DFT results

Formula  Space group  System  Method  Result
Pb2(BO3)Br  P321  Se_Br center  r²SCAN with HSE06 band edges  transition level above valence band (+3/+1) 0.36 eV; transition level below conduction band (+3/+1) 3.93 eV; transition level above valence band (+1/0) 0.89 eV; transition level below conduction band (+1/0) 3.40 eV; transition level above valence band (0/-1) 1.34 eV; transition level below conduction band (0/-1) 2.95 eV
YCuTeS  P21/c  N_S center  r²SCAN with HSE06 band edges  transition level above valence band (0/-1) 0.01 eV; transition level below conduction band (0/-1) 1.12 eV